Computed values

1. MoCo<sub>2</sub>Al<sub>3</sub> (P4/mmm, tetragonal): SevenNet-0 (machine-learned potential) (remark: doubtful: it relaxed to a cell whose proportions differ from the given one's by over 8%) unit cell volume (Z = 1) 77.88 Å³